Calculated properties

CsCl-type FeV (biaxial ε_∥ = -1%, (001) plane) was studied in PBEsol+DMFT, where its electronic heat capacity coefficient γ equals 29.60 mJ/(mol K²). Sc4NiAl3 (P4/mmm) was studied in r2SCAN, where its energy above hull equals 54 meV/atom, its cohesive energy equals 4.42 eV/atom, its states at Fermi level equals 0.40 per eV per atom, its unenhanced Sommerfeld coefficient equals 7.60 mJ/(mol K²) and its density equals 3.62 g/cm³. Na3NpGe2Te6 (C2/m) was studied in r2SCAN+rVV10, where its energy above hull equals 89 meV/atom, its cohesive energy equals 3.32 eV/atom, its states at Fermi level equals 0.37 per eV per atom, its unenhanced Sommerfeld coefficient equals 10.4 mJ/(mol K²), its density equals 5.68 g/cm³ and its formation energy with spin-orbit coupling equals -0.699 eV/atom. TiTa5C3 (C2/m) was studied in r2SCAN+DMFT at 600 K with a fixed double counting, where its magnetic ions' share of the states at the poorer edge of the gap by DMFT, taken as 0 if there is no gap or a wide band sets it equals 0.00 % and its electronic heat capacity coefficient by DMFT equals 8.55 mJ/(mol K²).